Simulation summary

compound & space group & functional & result \\
\hline
tetragonal PtSe & P4₂/mmc & r2SCAN+rVV10 & conventional cell volume 85.40 Å³; number of atoms in the cell 4 \\
trigonal ZrSnS₃Te & P3m1 & vdW-DF2 & conventional cell volume (Z = 1) 167.8 Å³ \\
rhombohedral GaAl₆As₇ & R3m & PET-MAD-S 1.6 (machine-learned potential) & conventional cell volume (hexagonal axes, Z = 3) 962.0 Å³ \\
cubic Cs₂LiAlH₆ & Fm3̄m & SevenNet-0+D3(BJ) (machine-learned potential) & conventional cell volume 585.3 Å³; number of atoms in the cell 40; volume per atom 14.63 Å³ \\
YCuBC & P4/nmm & r2SCAN & conventional cell volume (8 atoms) 100.7 Å³ \\
tetragonal Cu₂PbAs₂ & I4̄2d & LDA & conventional cell volume (20 atoms) 416.8 Å³ \\
rhombohedral lanthanum scandate (LaScO₃) & R3̄ & GAM & conventional cell volume (hexagonal axes, 30 atoms) 446.9 Å³ \\
monoclinic SrTe₃O₈ & C2/c & HSE06 & conventional cell volume 705.1 Å³; number of formula units Z 4 \\
orthorhombic lead chloride iodide (PbICl) & Pnma & r2SCAN+rVV10 & conventional cell volume (12 atoms) 361.4 Å³; volume per atom 30.12 Å³ \\
tetragonal Pd₂AgAl & P4/mmm & HSE06 & conventional cell volume (Z = 1) 60.68 Å³; volume per atom 15.17 Å³ \\
monoclinic PbSn₂MgS₄ & P2/m & PET-OMAD-S (machine-learned potential) & conventional cell volume 182.2 Å³; number of formula units Z 1 \\
hexagonal Ca₃As₂P & P6̄2m & HISS+SOC & conventional cell volume 307.2 Å³; number of atoms in the cell 12 \\